Simulation summary

PET-OMat-S (machine-learned potential) predicts that Cs2MgZnP2 (space group P-4m2) has a unit cell volume of 180.6 Å³ and a number of atoms in the cell of 6.
r2SCAN meta-GGA gives MoAl2 (space group Cmcm) a cell volume V of 180.2 Å³ and a number of formula units Z of 4.